- rhombohedral Ti5Al2C3(0001) on a hexagonal PbI2(0001) [4H polytype] substrate: r²SCAN+rVV10 minimum interfacial distance 2.68 Å, dipole-induced potential shift at the interface -0.47 eV
- face-centered cubic Pt(111) on a rhombohedral CaUO4(01-12) substrate: r²SCAN+rVV10 minimum interfacial distance 2.05 Å, dipole-induced potential shift at the interface 1.20 eV
- cubic AuZn(110) on a chalcopyrite AgInTe2(110) substrate: r²SCAN+rVV10 minimum interfacial distance 2.64 Å, dipole-induced potential shift at the interface 0.185 eV
- P42/mnm RuO2(100) on Fm-3m Co2FeAl(110): r²SCAN+rVV10 minimum interfacial distance 1.82 Å
- P4/mmm CoPt(001) on P4/nmm BaHfN2(001): r²SCAN+rVV10 minimum interfacial distance 3.16 Å, dipole-induced potential shift at the interface 2.99 eV
- rhombohedral NiS(02-21) on a rhombohedral Bi2Se3(0001) substrate: r²SCAN+rVV10 minimum interfacial distance 2.32 Å, dipole-induced potential shift at the interface 0.48 eV
- tetragonal Pd4Se(001) on a tetragonal NbP(001) substrate: r²SCAN+rVV10 minimum interfacial distance 2.45 Å
- α-W(110) on a tetragonal CuInSe2(101) substrate: r²SCAN+rVV10 minimum interfacial distance 2.48 Å, dipole-induced potential shift at the interface 0.0248 eV
- cubic ZrRh3(111) on a rhombohedral La4Ti3O12(0001) substrate: r²SCAN+rVV10 minimum interfacial distance 2.17 Å, dipole-induced potential shift at the interface 2.28 eV
- cubic BaNbO3(111) on a hexagonal Al5C3N(0001) substrate: r²SCAN+rVV10 minimum interfacial distance 2.60 Å, dipole-induced potential shift at the interface 1.52 eV
- cubic LuMg(111) on a monoclinic La2Si2O7(001) substrate, fit 2: r²SCAN+rVV10 minimum interfacial distance 2.15 Å, dipole-induced potential shift at the interface 0.946 eV
- tetragonal Hf2Si(001) on an orthorhombic PbBr2(100) substrate: r²SCAN+rVV10 minimum interfacial distance 2.65 Å, dipole-induced potential shift at the interface -1.28 eV
- tetragonal PbTiO3(100) on a cubic Ge(100) substrate: r²SCAN+rVV10 minimum interfacial distance 1.97 Å, dipole-induced potential shift at the interface -0.91 eV
- TiAl3-type NbGa3(001) on a monoclinic As2Te3(001) substrate: r²SCAN+rVV10 minimum interfacial distance 2.54 Å, dipole-induced potential shift at the interface 0.19 eV
- C2/m TaSb2(001) on P63mc CdS(10-10): r²SCAN+rVV10 minimum interfacial distance 2.37 Å, dipole-induced potential shift at the interface -0.747 eV
- cubic HfB12(110) on a cubic CdTe(110) substrate: r²SCAN+rVV10 minimum interfacial distance 2.23 Å
- tetragonal ZnP2(001) on a SiC(100) [F-43m] substrate: r²SCAN+rVV10 minimum interfacial distance 1.70 Å
- tetragonal MnAl(201) on an orthorhombic Si2N2O(100) substrate: r²SCAN+rVV10 minimum interfacial distance 1.79 Å
- cubic Ir(110) on a tetragonal Cu2S(102) substrate: r²SCAN+rVV10 minimum interfacial distance 2.38 Å, dipole-induced potential shift at the interface 0.13 eV
- monoclinic NbAs2(20-1) on a chalcopyrite MgGeAs2(110) substrate: r²SCAN+rVV10 minimum interfacial distance 2.50 Å, dipole-induced potential shift at the interface 0.477 eV
- trigonal SiO2(10-10) on a hexagonal ZnO(10-10) substrate: r²SCAN+rVV10 minimum interfacial distance 1.64 Å
- CaF2-type NiSi2(110) on a monoclinic Lu2WO6(001) substrate: r²SCAN+rVV10 minimum interfacial distance 1.67 Å
- orthorhombic IrGe(001) on a cubic BAs(110) substrate: r²SCAN+rVV10 minimum interfacial distance 2.03 Å, dipole-induced potential shift at the interface -0.46 eV
- SiC(100) [F-43m] on a pyrite-type PtAs2(100) substrate: r²SCAN+rVV10 minimum interfacial distance 1.96 Å